compound  symmetry  theory  real permittivity ε′ at 633 nm  Im(ε) at 633 nm
rhombohedral Ca₃Pt₇Si₂  R-3m, rhombohedral  DFT-r2SCAN  -6.4  13
orthorhombic Mg₂Rh  Cmcm, orthorhombic  DFT-r2SCAN  -8.0  17
hexagonal Mo₂GeC  P6₃/mmc, hexagonal  DFT-r2SCAN  -11  25
Ti2Pd2Cu2GaAl  P-4m2  DFT-r2SCAN  3.1  15